[rev-vdW-DF2] SnGeSSe (P21/m, No. 11): unit cell volume = 193.5 Å³, number of atoms in the cell = 8, volume per atom = 24.19 Å³
[MACE-MPA-0 (machine-learned potential)] SrZn2Sb2O8 (P-3, No. 147): volume of the unit cell (13 atoms) = 232.3 Å³
[HSE06] ZnGaAsS (R3m, No. 160): volume of the unit cell (hexagonal axes, 48 atoms) = 1036 Å³, volume per atom = 21.58 Å³
[HSE06] LiYHfO4 (I-4m2, No. 119): unit cell volume = 185.4 Å³, number of atoms in the cell = 14
[PBE] Pt4GeSi3 (R3m, No. 160): unit cell volume (hexagonal axes) = 372.9 Å³, number of formula units Z = 3, volume per atom = 15.54 Å³
[HSE06] MgSe2O5 (Pbcn): unit-cell volume = 431.4 Å³, number of formula units Z = 4, volume per atom = 13.48 Å³
[r2SCAN] CsSe (P-6m2, No. 187): cell volume V = 177.8 Å³, number of atoms in the cell = 4, volume per atom = 44.45 Å³
[PET-OMAD-S (machine-learned potential)] LiGeP (R3m, No. 160): unit cell volume (hexagonal axes) = 204.0 Å³, number of atoms in the cell = 9
[r2SCAN+U] Ba15PbCu8W8O48 (Pm, No. 6): cell volume = 1078 Å³, number of atoms in the cell = 80
[HSEsol] TlMg3Cd4Zn8Se16 (P-42m, No. 111): unit-cell volume = 1608 Å³, number of formula units Z = 2, volume per atom = 25.12 Å³
[r2SCAN] Nb3WCo2Si4 (C2): unit-cell volume = 274.3 Å³, number of atoms in the cell = 20
[r2SCAN+rVV10] Sn2P2S6 (R-3): conventional cell volume (hexagonal axes) = 721.5 Å³, number of atoms in the cell = 30, volume per atom = 24.05 Å³
[HSE06] GaSeS (Pmna, No. 53): volume of the unit cell = 296.7 Å³, number of atoms in the cell = 12
[r2SCAN] Ga8Ge (Fmmm): cell volume V (36 atoms) = 653.0 Å³
[r2SCAN] orthorhombic calcium ferrate(IV): cell volume = 210.6 Å³, number of atoms in the cell = 20
[PET-OMat-S (machine-learned potential)] Ag8In (I4/mmm, No. 139): unit cell volume (Z = 2) = 329.6 Å³
[r2SCAN+U] Cs2LiCr3F10 (C2/m): volume of the conventional unit cell (32 atoms) = 499.5 Å³, volume per atom = 15.61 Å³
[rVV10] silver (Ag) (Fm-3m, No. 225): cell volume (4 atoms) = 72.52 Å³
[PBEsol] GaHI (Immm): unit-cell volume = 343.1 Å³, number of formula units Z = 4
[r2SCAN] Ga2Al5P4As3 (R3m, No. 160): conventional cell volume (hexagonal axes, Z = 3) = 901.5 Å³
[r2SCAN+rVV10] CsTl3Cl4 (Im-3m, No. 229): cell volume = 464.3 Å³, number of atoms in the cell = 16
[PET-OMat-S (machine-learned potential)] ZrZnCoAl (F-43m, No. 216): volume of the conventional unit cell = 240.4 Å³, number of formula units Z = 4, volume per atom = 15.03 Å³
[r2SCAN+rVV10] BaYCuTeSe2 (Cmcm): cell volume V = 673.0 Å³, number of atoms in the cell = 24, volume per atom = 28.04 Å³
[rVV10] Sc6S2Se2Te5 (C2/m, No. 12): volume of the conventional unit cell (Z = 2) = 832.9 Å³
[LDA] ordered Sn0.5Ge0.5 (Imm2, No. 44): unit cell volume = 545.5 Å³, number of atoms in the cell = 20
[PET-MAD-S 1.6 (machine-learned potential)] Au2HgSiSe2Te2 (Fmm2, No. 42): unit cell volume = 903.3 Å³, number of atoms in the cell = 32, volume per atom = 28.23 Å³
[HSE06] CsLiCd3S4 (R3m): volume of the conventional unit cell (hexagonal axes, Z = 3) = 697.7 Å³
[SevenNet-0 (machine-learned potential)] CsNa2P (R3m, No. 160): conventional cell volume (hexagonal axes, 12 atoms) = 435.0 Å³
[PBEsol] Hf3TaRh (I4mm, No. 107): conventional cell volume = 186.7 Å³, number of formula units Z = 2
[r2SCAN] LaNbSi3 (P63/mmc, No. 194): unit cell volume = 195.6 Å³, number of formula units Z = 2
[PBEsol] Sc3Cu3SeS5 (P31m, No. 157): cell volume V = 216.1 Å³, number of formula units Z = 1
[rev-vdW-DF2] ordered Cd0.5Hg0.5O (Pmmn, No. 59): cell volume (8 atoms) = 112.2 Å³